Calculated properties

According to MACE-MPA-0 (machine-learned potential), hexagonal Ru$_3$Rh (space group #187) has a mean atomic volume of 13.9 Å^3/atom.